With r2SCAN+rVV10, we obtain for Tl3Bi2TiTe6 in C2/m a Bader volume averaged over Tl sites of 31.7 Å^3, a Bader volume averaged over Bi sites of 26.6 Å^3, a Bader volume averaged over Ti sites of 12.7 Å^3 and a Bader volume averaged over Te sites of 39.2 Å^3.
Calculations on C6H14O9 in C2/c with r2SCAN+rVV10 yield a Bader volume averaged over C sites of 7.0 Å^3, a Bader volume averaged over H sites of 4.1 Å^3 and a Bader volume averaged over O sites of 13.8 Å^3.
With DFT (r2SCAN), we obtain for Sc₄Mo₂Sn₃C₃ in C2/c a Bader volume averaged over Sc sites of 10.4 Å^3, a Bader volume averaged over Mo sites of 15.8 Å^3, a Bader volume averaged over Sn sites of 27.5 Å^3 and a Bader volume averaged over C sites of 13.9 Å^3.
Calculations on D023 MgAg₃ in I4/mmm with DFT (r2SCAN) yield a Bader volume averaged over Mg sites of 6.2 Å^3 and a Bader volume averaged over Ag sites of 21.2 Å^3.
With DFT (r2SCAN), we obtain for Sc3Rh4Sb in R-3m a Bader volume averaged over Sc sites of 9.9 Å^3, a Bader volume averaged over Rh sites of 20.7 Å^3 and a Bader volume averaged over Sb sites of 19.8 Å^3.
With r2SCAN+U, we obtain for Ge₂VO₆ in C2/c a Bader volume averaged over Ge sites of 7.4 Å^3, a Bader volume averaged over V sites of 7.2 Å^3 and a Bader volume averaged over O sites of 15.1 Å^3.
With r2SCAN+rVV10, we obtain for C₂₄H₃₀O₁₈P₆Tb₂ in P1̄ a Bader volume averaged over Tb sites of 14.3 Å^3, a Bader volume averaged over H sites of 5.5 Å^3, a Bader volume averaged over C sites of 10.6 Å^3, a Bader volume averaged over P sites of 3.5 Å^3 and a Bader volume averaged over O sites of 18.1 Å^3.
Calculations on Mg₆PtSn₂ in Immm with DFT (r2SCAN) yield a Bader volume averaged over Mg sites of 8.0 Å^3, a Bader volume averaged over Pt sites of 53.8 Å^3 and a Bader volume averaged over Sn sites of 57.1 Å^3.
Calculations on SrTiF₅ in C2/c with r2SCAN+U yield a Bader volume averaged over Sr sites of 16.5 Å^3, a Bader volume averaged over Ti sites of 8.2 Å^3 and a Bader volume averaged over F sites of 13.6 Å^3.
Calculations on Na₄Sn₂Si₃O₁₂ in R3̄c with DFT (r2SCAN) yield a Bader volume averaged over Na sites of 8.8 Å^3, a Bader volume averaged over Sn sites of 9.6 Å^3, a Bader volume averaged over Si sites of 2.8 Å^3 and a Bader volume averaged over O sites of 16.4 Å^3.
Calculations on CrGeON in Pmc2₁ with DFT (r2SCAN) yield a Bader volume averaged over Cr sites of 14.2 Å^3, a Bader volume averaged over Ge sites of 8.6 Å^3, a Bader volume averaged over O sites of 11.8 Å^3 and a Bader volume averaged over N sites of 13.3 Å^3.
With DFT (r2SCAN), we obtain for NaCaAsO4 in Pnma a Bader volume averaged over Na sites of 8.5 Å^3, a Bader volume averaged over Ca sites of 12.4 Å^3, a Bader volume averaged over As sites of 7.9 Å^3 and a Bader volume averaged over O sites of 17.6 Å^3.
Calculations on AuIrTe₄ in P2/m with r2SCAN+rVV10 yield a Bader volume averaged over Au sites of 24.0 Å^3, a Bader volume averaged over Ir sites of 20.4 Å^3 and a Bader volume averaged over Te sites of 28.7 Å^3.
With DFT (r2SCAN), we obtain for Ta₂RuPd₆ in C2/m a Bader volume averaged over Ta sites of 12.9 Å^3, a Bader volume averaged over Ru sites of 15.5 Å^3 and a Bader volume averaged over Pd sites of 15.9 Å^3.
With DFT (r2SCAN), we obtain for ScZnAl₂ in P4/mmm a Bader volume averaged over Sc sites of 11.4 Å^3, a Bader volume averaged over Zn sites of 19.2 Å^3 and a Bader volume averaged over Al sites of 18.2 Å^3.
Calculations on Ta₂VO₆ in P3̄1m with r2SCAN+U yield a Bader volume averaged over Ta sites of 9.0 Å^3, a Bader volume averaged over V sites of 10.8 Å^3 and a Bader volume averaged over O sites of 12.9 Å^3.
With DFT (r2SCAN), we obtain for Ag₃P₁₁ in Cm a Bader volume averaged over Ag sites of 21.9 Å^3 and a Bader volume averaged over P sites of 20.1 Å^3.
With DFT (r2SCAN), we obtain for SrMg2Al2N4 in Cm a Bader volume averaged over Sr sites of 16.3 Å^3, a Bader volume averaged over Mg sites of 5.1 Å^3, a Bader volume averaged over Al sites of 4.0 Å^3 and a Bader volume averaged over N sites of 19.1 Å^3.
Calculations on Ba₃AgO in C2/m with r2SCAN+rVV10 yield a Bader volume averaged over Ba sites of 36.9 Å^3, a Bader volume averaged over Ag sites of 57.0 Å^3 and a Bader volume averaged over O sites of 20.1 Å^3.
With r2SCAN+U, we obtain for Li₂SrUF₈ in I4̄ a Bader volume averaged over Li sites of 3.1 Å^3, a Bader volume averaged over Sr sites of 15.9 Å^3, a Bader volume averaged over U sites of 15.6 Å^3 and a Bader volume averaged over F sites of 15.1 Å^3.
With r2SCAN+rVV10, we obtain for K₃SrIn₃I₈ in R3̄m a Bader volume averaged over K sites of 22.9 Å^3, a Bader volume averaged over Sr sites of 20.6 Å^3, a Bader volume averaged over In sites of 32.9 Å^3 and a Bader volume averaged over I sites of 56.7 Å^3.
With DFT (r2SCAN), we obtain for Sc2IrGe2 in P4/mbm a Bader volume averaged over Sc sites of 11.2 Å^3, a Bader volume averaged over Ir sites of 25.2 Å^3 and a Bader volume averaged over Ge sites of 19.5 Å^3.
Calculations on GaSnBiTe in R3m with r2SCAN+rVV10 yield a Bader volume averaged over Ga sites of 21.1 Å^3, a Bader volume averaged over Sn sites of 31.6 Å^3, a Bader volume averaged over Bi sites of 39.8 Å^3 and a Bader volume averaged over Te sites of 43.4 Å^3.
Calculations on Ca₃Au₄Zn₂Sn₂ in P3̄m1 with DFT (r2SCAN) yield a Bader volume averaged over Ca sites of 14.0 Å^3, a Bader volume averaged over Au sites of 31.2 Å^3, a Bader volume averaged over Zn sites of 19.6 Å^3 and a Bader volume averaged over Sn sites of 24.9 Å^3.